compound & symmetry & method & lowest optical phonon at the zone centre (negative if imaginary) [cm⁻¹] & mean linear thermal expansion coefficient at 300 K [10⁻⁶/K] & mean Grüneisen parameter at 300 K & heat capacity at constant pressure at 300 K [J/(mol K)] & entropy at 298.15 K [J/(mol K)] & expt. \\
\hline
CSi5 & #156 & DFT-PBEsol & 95.74 & 2.925 & 0.451 & 114.90 & 106.74 & - \\
SiSn & Pmma & DFT-r2SCAN & 67.59 & 4.676 & 0.642 & 44.88 & 61.42 & - \\
L12 TiNi3 & Pm-3m & DFT-r2SCAN & 206.1 & 9.516 & 1.804 & 93.28 & 106.00 & TiNi3 (P63/mmc): heat capacity 93.5 J/(mol K) (298 K), standard entropy 104.6 J/(mol K) (298 K) \\
barium titanium tantalum oxide (Ba2TiTaO6) & #225 & DFT-r2SCAN & 127.3 & 7.868 & 1.665 & 206.6 & 215.2 & - \\
IrBiS & P213 & PET-OMAD-S (machine-learned potential) & 77.18 & 8.323 & 1.754 & 69.84 & 95.43 & - \\
strontium indium copper sulfide (SrInCuS3) & #63 & DFT-PBEsol & 45.62 & 18.86 & 1.715 & 145.20 & 218.82 & - \\
Ni-Au-Sn compound Ni2AuSn & #225 & DFT-PBEsol & 135.6 & 17.01 & 3.110 & 102.12 & 163.92 & - \\
Ba2P & Fm-3m & DFT-PBEsol & 76.13 & 12.37 & 1.057 & 75.45 & 143.37 & - \\